Calculated properties

formula & space group & system & theory & remark & heat of formation [eV atom⁻¹] \\
\hline
U$_{2}$RhC$_{2}$ & I4/mmm, no. 139 & - & r²SCAN & - & -0.43 \\
MgPb$_{2}$SSe$_{2}$ & P3m1, no. 156 & - & r²SCAN & - & -0.92 \\
Sc$_{7}$CBr$_{12}$ & R3, no. 146 & - & r²SCAN+rVV10 & - & -1.76 \\
Ta7Se2S & Cm & - & r²SCAN+rVV10 & - & -0.50 \\
Ti$_{2}$PdPtGe$_{2}$ & Pm, no. 6 & - & r²SCAN & - & -0.82 \\
Sr$_{2}$ZnReO$_{6}$ & I4/m, no. 87 & - & r²SCAN & - & -2.40 \\
VAu$_{7}$ & Fm-3m, no. 225 & - & r²SCAN & - & 0.02 \\
AgMg$_{2}$GaSe$_{4}$ & Pmn2$_{1}$, no. 31 & - & r²SCAN+rVV10 & - & -0.98 \\
Ta$_{4}$N$_{3}$ & I4/mmm, no. 139 & - & r²SCAN+SOC & - & -1.05 \\
MnPtP & P4/nmm, no. 129 & - & BEEF-vdW & doubtful: it includes the strain energy of another functional's geometry & -0.12 \\
CdI2-type hafnium(IV) telluride & - & - & LAK & - & -0.87 \\
TiW$_{31}$ & Fm-3m, no. 225 & - & r²SCAN & - & -0.02 \\
Gd2CuGa3 & P3m1 & - & r²SCAN & - & -0.63 \\
Zr$_{4}$Ag & I4/m, no. 87 & - & r²SCAN & doubtful: it includes the strain energy of another functional's geometry & 0.04 \\
LiCa$_{3}$OsO$_{6}$ & R-3c, no. 167 & - & rev-vdW-DF2 & - & -2.46 \\
ZrSnS$_{2}$Se$_{2}$ & C2/m, no. 12 & - & vdW-DF3-opt2 & - & -0.90 \\
Ti4CdAu & P4/mmm & 1 + 1 superlattice & r²SCAN+rVV10 & doubtful: it includes the strain energy of another functional's geometry & -0.23 \\
Rh2NdGe2 & I4/mmm, tetragonal & - & r²SCAN & - & -0.96 \\
Sm$_{3}$Au$_{3}$Bi$_{4}$ & I-43d, no. 220 & - & r²SCAN+rVV10 & - & -0.84 \\
ScBi$_{2}$Se$_{3}$SCl & Cm, no. 8 & - & GGA-PBEsol & - & -0.92 \\
Sc$_{8}$SbTe$_{3}$ & Pm, no. 6 & - & r²SCAN & - & -0.92 \\
half-Heusler ScPtSb & - & - & r²SCAN & - & -1.31 \\
ordered Mg$_{1.5}$Zn$_{3.5}$Cu & R-3m, no. 166 & - & r²SCAN & - & -0.14 \\
CoBaTe3 & Pnma, orthorhombic & - & r²SCAN & - & -0.79 \\